DFT-HSE06 gives a Hf–O defect pair (Hf_In–O_i) in bixbyite indium(III) oxide a metastable E(+/0) - E_VBM of 2.39 eV, a metastable E_CBM - E(+/0) of 0.21 eV, a metastable E(0/-) - E_VBM of 1.75 eV and a metastable E_CBM - E(0/-) of 0.85 eV.